Calculated properties

cubic CoCuAl2 (space group Fm-3m, cubic), neutral Al on the Cu site (Al_Cu), 32 atoms per supercell, pure elements as reference
functional: HSE06 hybrid DFT
remark: doubtful: it includes the strain energy of another functional's geometry
formation energy: 0.59 eV

trigonal Ti3ZnCN (space group P-3m1, trigonal), neutral interstitial B (B_i), 48 atoms per supercell, pure elements as reference
functional: HSE06 hybrid DFT
remark: doubtful: it includes the strain energy of another functional's geometry
formation energy: -0.08 eV

Au4Ag3Bi (space group Pmma), neutral Au-on-Ag antisite (site 1 of 3), 32-atom cell, from the pure elements
functional: r2SCAN meta-GGA
formation energy: 0.10 eV

orthorhombic Sc3Fe2Si3 (space group Cmcm, orthorhombic), neutral vacancy on the Fe sublattice (V_Fe), Fe-rich
functional: r2SCAN meta-GGA
formation energy: 1.39 eV

Sc3TiN4 (space group Cmmm), neutral N interstitial, 32-atom cell, from the pure elements
functional: DFT (PBEsol)
formation energy: 3.48 eV

Sr3Al2Ge4 (space group C2/m), neutral Ge vacancy, site 4i at 0.29 0 0.94, Ge-rich
functional: r2SCAN meta-GGA
formation energy: 1.46 eV

AgGaO2 (space group Pna21), neutral Ag vacancy, Ag-rich
functional: r2SCAN meta-GGA
formation energy: 1.28 eV

tetragonal Zn2Ga (space group I4/mmm, tetragonal), neutral vacancy on the Zn sublattice (V_Zn), 27-atom supercell, Ga-rich conditions
functional: r2SCAN meta-GGA
formation energy: 0.45 eV

monoclinic Cd3ZnS4 (space group Cc, monoclinic), neutral vacancy on the S sublattice (V_S) (site 2 of 4), 32 atoms per supercell, pure elements as reference
functional: HSE06 hybrid DFT
remark: doubtful: it includes the strain energy of another functional's geometry
formation energy: 2.89 eV

monoclinic CdHg2S3 (space group C2, monoclinic), neutral vacancy on the S sublattice (V_S) (3-fold site), 24 atoms per supercell, pure elements as reference
functional: r2SCAN+SOC
remark: doubtful: it includes the strain energy of another functional's geometry
formation energy: 1.56 eV

Ta2Te3 (space group C2/m), neutral Te vacancy, site 4i at 0.4 0 0.03, Te-rich
functional: r2SCAN+rVV10
formation energy: 2.46 eV

Ti2TaC2N (space group P-3m1), neutral N-on-C antisite, 24-atom cell, from the pure elements
functional: OFR2
remark: doubtful: it includes the strain energy of another functional's geometry
formation energy: -1.33 eV

NbWIr2 (space group Pmmm), neutral Nb vacancy, 32-atom cell, from the pure elements
functional: r2SCAN+SOC
remark: doubtful: it includes the strain energy of another functional's geometry
formation energy: 3.60 eV

tetragonal SrRuIrGa2 (space group I-4m2, tetragonal), neutral Ir on the Ga site (Ir_Ga), 25 atoms per supercell, pure elements as reference
functional: r2SCAN meta-GGA
formation energy: 1.53 eV

monoclinic Y4N2S2Se (space group C2/m, monoclinic), neutral Se on the S site (Se_S), 27 atoms per supercell, pure elements as reference
functional: DFT-LDA
remark: doubtful: it includes the strain energy of another functional's geometry
formation energy: 0.42 eV

Sc4Pt3Ag (space group R-3m), neutral Pt vacancy (14-fold site), 32-atom cell, from the pure elements
functional: WC
remark: doubtful: it includes the strain energy of another functional's geometry
formation energy: 3.00 eV

cubic CaPd3Se4 (space group Pm-3n, cubic), neutral vacancy on the Se sublattice (V_Se), Se-rich
functional: r2SCAN meta-GGA
formation energy: 2.37 eV

tetragonal HfZrMoZn (space group P4mm, tetragonal), neutral vacancy on the Zn sublattice (V_Zn), 32 atoms per supercell, pure elements as reference
functional: HSE06 hybrid DFT
remark: doubtful: it includes the strain energy of another functional's geometry
formation energy: 1.85 eV

tetragonal FeNi7 (space group I4/mmm, tetragonal), neutral vacancy on the Ni sublattice (V_Ni) (next to 12 Ni), 32-atom supercell, Ni-rich conditions
functional: DFT (PBEsol)
formation energy: 1.72 eV

tetragonal Sc6InGa (space group P4/mmm, tetragonal), neutral vacancy on the Sc sublattice (V_Sc) (next to 4 In and 8 Sc), 32 atoms per supercell, pure elements as reference
functional: PET-OMAD-S (machine-learned potential)
formation energy: 1.59 eV

tetragonal YRu2Si2 (space group I4/mmm, tetragonal), neutral vacancy on the Y sublattice (V_Y), Y-rich
functional: r2SCAN meta-GGA
formation energy: 5.09 eV

Cd7HgS6Te2 (space group P3m1), neutral Te vacancy (site 2 of 2), 48-atom cell, from the pure elements
functional: r2SCAN meta-GGA
formation energy: 1.65 eV

Ta2WMoP4 (space group P-6m2), neutral Ta vacancy, 32-atom cell, from the pure elements
functional: DFT (PBEsol)
formation energy: 3.16 eV

CrB-type strontium monosilicide, neutral vacancy on the Si sublattice (V_Si), Si-rich
functional: r2SCAN meta-GGA
formation energy: 1.83 eV

skippenite (Bi2TeSe2) (space group R-3m, rhombohedral), neutral vacancy on the Se sublattice (V_Se), Se-rich
functional: r2SCAN+rVV10
formation energy: 1.90 eV

K2CO3 (space group P21/c), neutral C vacancy, 24-atom cell, from the pure elements
functional: MACE-MPA-0 (machine-learned potential)
remark: doubtful: it relaxed to a cell whose proportions differ from the given one's by over 8%
formation energy: 6.80 eV

CdO (space group R3m), neutral O vacancy, site 3a at 0 0 0.53, O-rich
functional: r2SCAN meta-GGA
formation energy: 2.45 eV

Ba2Pd3AuSn4 (space group P-4m2), neutral Au-on-Pd antisite (4-fold site), 30-atom cell, from the pure elements
functional: MACE-MPA-0 (machine-learned potential)
formation energy: 0.16 eV

monoclinic Pb4Sn3Se2Te5 (space group Cm, monoclinic), neutral vacancy on the Sn sublattice (V_Sn) (site 3 of 3), 42 atoms per supercell, pure elements as reference
functional: PET-OMat-S (machine-learned potential)
formation energy: 0.59 eV

tetragonal CaIn6Sn (space group P4/mmm, tetragonal), neutral vacancy on the Ca sublattice (V_Ca), 32 atoms per supercell, pure elements as reference
functional: DFT-LDA
remark: doubtful: it includes the strain energy of another functional's geometry
formation energy: 2.18 eV

monoclinic Ca3Mg3In8 (space group C2/m, monoclinic), neutral vacancy on the Mg sublattice (V_Mg) (next to 6 In and 2 Mg), 28 atoms per supercell, pure elements as reference
functional: r2SCAN meta-GGA
formation energy: 0.47 eV

rhombohedral Hf2WTiC4 (space group R3m, rhombohedral), neutral Ti on the W site (Ti_W), 32 atoms per supercell, pure elements as reference
functional: r2SCAN+SOC
formation energy: -2.45 eV